1. bismuth vanadium oxide (BiV₃O₆) (space group No. 14): r2SCAN+U+rVV10 conventional cell volume 904.0 Å³, number of atoms in the cell 80, volume per atom 11.30 Å³
2. Ga8 S1 Se7 (space group No. 6): r2SCAN+D3(BJ) conventional cell volume (16 atoms) 385.5 Å³, volume per atom 24.09 Å³
3. fluorite-type SrBr₂: DFT (PBEsol) conventional cell volume 391.0 Å³, number of atoms in the cell 12
4. HgCd3S3Te (space group P3m1): DFT-LDA conventional cell volume (8 atoms) 211.0 Å³
5. Lu-Ru compound LuRu (space group No. 221): OFR2 conventional cell volume (2 atoms) 35.81 Å³
6. Cd-Cu-Zn compound CdCu₂Zn₄ (space group No. 139): DFT (PBEsol) conventional cell volume (Z = 2) 199.6 Å³
7. bismuth chromium sulfide (Bi₂CrS₄) (space group No. 12): DFT (r2SCAN) conventional cell volume (Z = 4) 657.7 Å³, volume per atom 23.49 Å³
8. AuCOCl (space group Cmcm): r2SCAN+rVV10 conventional cell volume (Z = 4) 325.1 Å³